Simulation summary

Compound & Symmetry & Theory & Remark & V/N [Å³/atom] \\
\hline
InNi$_{4}$ & Imma, No. 74 & HSE06 & doubtful & 13.0 \\
Cd5S4Se & Cm & Stillinger-Weber (force field) & - & 25.4 \\